Calculated properties

formula  symmetry  functional  remark  result
LaFe₂Ge  No. 194  HSE06  doubtful: the cell isn't fully relaxed  volume of the conventional unit cell (8 atoms) 167.7 Å³; volume per atom 20.97 Å³
InGa₃As₄  No. 215  PET-OMat-S (machine-learned potential)  -  volume of the conventional unit cell (8 atoms) 202.1 Å³
PZT 50/50  No. 107  LDA  -  volume of the conventional unit cell (20 atoms) 258.1 Å³
In4SeS3  Cc  r2SCAN+rVV10  -  volume of the conventional unit cell 1599 Å³; number of atoms in the cell 64
LaIr₅  No. 191  optB86b-vdW  -  volume of the conventional unit cell (Z = 1) 106.9 Å³
Y2BiTe  P4/mmm  SevenNet-0 (machine-learned potential)  -  volume of the conventional unit cell (4 atoms) 122.8 Å³
NaSrLaZn₃O₆  No. 1  r2SCAN  -  volume of the conventional unit cell (12 atoms) 175.1 Å³; volume per atom 14.59 Å³
La4Bi3Te  P2/c  PET-OMAD-S (machine-learned potential)  doubtful: it relaxed to a cell whose proportions differ from the given one's by over 8%  volume of the conventional unit cell 559.1 Å³; number of atoms in the cell 16
Hg2STe  P3m1  PBE+D3  -  volume of the conventional unit cell 122.9 Å³; number of formula units Z 1; volume per atom 30.73 Å³
face-centered cubic niobium  -  PBE  -  volume of the conventional unit cell 75.23 Å³; number of atoms in the cell 4; volume per atom 18.81 Å³
NbTiV₂O₈  No. 6  r2SCAN  -  volume of the conventional unit cell (12 atoms) 128.5 Å³
Rb₂BaCd₂Se₃S  No. 8  HSE06  -  volume of the conventional unit cell (18 atoms) 616.4 Å³
cadmium sulfide  No. 186  PBEsol  -  volume of the conventional unit cell 198.5 Å³; number of atoms in the cell 8
Ag₂SiSe₃  No. 12  r2SCAN+rVV10  -  volume of the conventional unit cell (24 atoms) 578.2 Å³
Pt₃NiSi₄  No. 6  PBEsol  -  volume of the conventional unit cell (8 atoms) 113.2 Å³
ZrNbN₂  No. 123  PBEsol  -  volume of the conventional unit cell (4 atoms) 44.82 Å³
Au₃Sn₆BiSb₂  No. 12  HISS  -  volume of the conventional unit cell (Z = 2) 619.0 Å³; volume per atom 25.79 Å³
Ca₂C  No. 136  r2SCAN  -  volume of the conventional unit cell 143.3 Å³; number of formula units Z 2
Sr₄PbO₅  No. 79  HSE06  -  volume of the conventional unit cell (20 atoms) 345.9 Å³
TaCo  No. 63  r2SCAN  -  volume of the conventional unit cell (8 atoms) 112.6 Å³; volume per atom 14.07 Å³
Na₂Li₂PbSb₂  No. 166  PBEsol  -  volume of the conventional unit cell (hexagonal axes) 530.7 Å³; number of formula units Z 3; volume per atom 25.27 Å³
SrAgTeCl  P4/nmm  PET-OMat-S (machine-learned potential)  -  volume of the conventional unit cell 218.8 Å³; number of atoms in the cell 8
MoPd₃  No. 139  PBEsol  -  volume of the conventional unit cell 116.1 Å³; number of atoms in the cell 8
GaVO4  P3121  HSE06  -  volume of the conventional unit cell (Z = 3) 301.0 Å³